Computed values

Calculations on HfNbSe4 [C2/m] with r2SCAN+rVV10 yield an E$_{hull}$ of 63 meV/atom, a cohesive energy of 5.26 eV atom⁻¹, a DOS(E$_{F}$) of 0.39 per eV per atom, an unenhanced Sommerfeld coefficient γ of 5.58 mJ/(mol K²), a density of 6.92 g cm⁻³ and a formation energy with SOC of -1.213 eV atom⁻¹.
With PBEsol+DMFT, we obtain for cubic TiIrCoSi(110) surface [No. 216] (6.3 Å thick film) (remark: not the ground state) an electronic heat capacity coefficient of 9.024 mJ/(mol K²).